Task: estimate the DFT (r2SCAN) result for rhombohedral Ca$_{4}$HfNb$_{3}$N$_{8}$ in R$\bar{3}$m, #166.
Answer: ε$_{1}$ at 633 nm 4.8 and imaginary part of the relative permittivity at 633 nm 0.96

Q: What does r²SCAN+rVV10 give for cubic SrY$_{6}$Te$_{8}$ in Fm$\bar{3}$m, #225?
A: The ε$_{1}$ at 633 nm is 3.3 and the imaginary part of the relative permittivity at 633 nm is 1.5.

Q: What does DFT (r2SCAN) give for tetragonal FeNiIr$_{2}$ in I4/mmm, #139?
A: The ε$_{1}$ at 633 nm is -18 and the imaginary part of the relative permittivity at 633 nm is 41.

Q: What does DFT (r2SCAN) give for orthorhombic Sc$_{3}$Mg$_{2}$Zr$_{2}$ in Cmmm, #65?
A: The ε$_{1}$ at 633 nm is -2.4 and the imaginary part of the relative permittivity at 633 nm is 21.

Q: What does DFT (r2SCAN) give for hexagonal ZrRu$_{3}$B$_{2}$ in P6/mmm, #191?
A: The ε$_{1}$ at 633 nm is 8.2 and the imaginary part of the relative permittivity at 633 nm is 16.

Task: estimate the DFT (r2SCAN) result for CuGaAl6 in P4/mmm.
Answer: ε$_{1}$ at 633 nm -37 and imaginary part of the relative permittivity at 633 nm 34

Q: What does DFT (r2SCAN) give for orthorhombic Ti$_{5}$Ga$_{2}$Si$_{2}$ in Cmce, #64?
A: The ε$_{1}$ at 633 nm is 3.7 and the imaginary part of the relative permittivity at 633 nm is 21.

Task: estimate the DFT (r2SCAN) result for tetragonal ordered SrIn$_{3.5}$Ga$_{0.5}$ in P$\bar{4}$m2, #115.
Answer: ε$_{1}$ at 633 nm -0.12 and imaginary part of the relative permittivity at 633 nm 26

Q: What does DFT (r2SCAN) give for TiNbGa6 in P4/mmm?
A: The ε$_{1}$ at 633 nm is 17 and the imaginary part of the relative permittivity at 633 nm is 21.

Task: estimate the DFT (r2SCAN) result for tetragonal BaTiPt in P4/nmm, #129.
Answer: ε$_{1}$ at 633 nm 3.4 and imaginary part of the relative permittivity at 633 nm 13

Q: What does DFT (r2SCAN) give for trigonal ZrCu$_{2}$As$_{2}$ in P$\bar{3}$m1, #164?
A: The ε$_{1}$ at 633 nm is 9.3 and the imaginary part of the relative permittivity at 633 nm is 15.

Q: What does r²SCAN+rVV10 give for rhombohedral SrCaCuAl in R3m, #160?
A: The ε$_{1}$ at 633 nm is -10 and the imaginary part of the relative permittivity at 633 nm is 7.1.

Task: estimate the DFT (r2SCAN) result for tetragonal Sc$_{5}$Ni$_{4}$Zn in P4/mmm, #123.
Answer: ε$_{1}$ at 633 nm 0.03 and imaginary part of the relative permittivity at 633 nm 7.0

Q: What does r²SCAN+rVV10 give for orthorhombic Er$_{5}$Sb$_{3}$ in Pnma, #62?
A: The ε$_{1}$ at 633 nm is 3.9 and the imaginary part of the relative permittivity at 633 nm is 11.

Q: What does DFT (r2SCAN) give for monoclinic CaAg$_{2}$Ga$_{4}$ in C2/m, #12?
A: The ε$_{1}$ at 633 nm is -10 and the imaginary part of the relative permittivity at 633 nm is 25.

Task: estimate the DFT (r2SCAN) result for MgZrAu2Ga2 in P-6m2.
Answer: ε$_{1}$ at 633 nm 1.3 and imaginary part of the relative permittivity at 633 nm 17